Calculated properties

When MgMn₂Si₂ in I4/mmm is calculated with r2SCAN meta-GGA, the conventional cell volume is 149.9 Å³ and the number of formula units Z is 2.

We ran DFT-LDA on Ti2MoAl in P4/mmm and found that its cell volume V (Z = 1) is 60.91 Å³.

When MgScAg₄ in F4̄3m is calculated with DFT (PBEsol), the volume of the conventional unit cell (Z = 4) is 449.2 Å³ and the volume per atom is 18.72 Å³.

We ran r²SCAN+rVV10 on C₁₂H₁₆GaNO₅W in P1̄ and found that its unit cell volume (72 atoms) is 746.6 Å³.

When Nb₁₂O₂₉ in C2/m is calculated with r2SCAN meta-GGA, the unit-cell volume (Z = 2) is 1154 Å³.

When Ga₂AlSbAs₂ in I4̄m2 is calculated with TPSS, the cell volume is 302.1 Å³, the number of formula units Z is 2 and the volume per atom is 25.17 Å³.

When D022 HfGa3 in I4/mmm is calculated with r2SCAN meta-GGA, the unit-cell volume (8 atoms) is 134.3 Å³.

We ran SCAN on AgLi₂Sb in Fm3̄m and found that its unit cell volume (Z = 4) is 273.1 Å³.